Computed values

Si3Cl4F4 [P1] / r2SCAN+rVV10 with independent particles and HSE06's gap, at long wavelengths / Δn(ω→0) in the IPA: 0.104 / static refractive index in the independent-particle approximation: 1.69
beta-In2Se3 [R-3m] / r2SCAN+rVV10 with independent particles and r2SCAN+rVV10's gap, at long wavelengths / Δn(ω→0) in the IPA: 0.257 / static refractive index in the independent-particle approximation: 3.33
Hg6(PF6)Te4F3 [I4/m] / r2SCAN with independent particles and HSE06's gap, at long wavelengths / Δn(ω→0) in the IPA: 0.013 / static refractive index in the independent-particle approximation: 2.25
ZnAs<sub>2</sub> [Pna2<sub>1</sub>] / r2SCAN+D4 with independent particles and r2SCAN+D4's gap, at long wavelengths / Δn(ω→0) in the IPA: 0.078 / static refractive index in the independent-particle approximation: 3.33
AgTi2(AsO4)3 [R-3c] / r2SCAN with independent particles and HSE06's gap, at long wavelengths / Δn(ω→0) in the IPA: 0.040 / static refractive index in the independent-particle approximation: 1.89
BrF3 [Cmc21] / r2SCAN with independent particles and HSE06's gap, at long wavelengths / Δn(ω→0) in the IPA: 0.490 / static refractive index in the independent-particle approximation: 1.71
WCd<sub>2</sub>S<sub>4</sub>Br<sub>2</sub> [Cm] / r2SCAN+rVV10 with independent particles and HSE06's gap, at long wavelengths / Δn(ω→0) in the IPA: 0.061 / static refractive index in the independent-particle approximation: 2.59
AlPSe<sub>4</sub> [I222] / r2SCAN+rVV10 with independent particles and HSE06's gap, at long wavelengths / Δn(ω→0) in the IPA: 0.218 / static refractive index in the independent-particle approximation: 2.32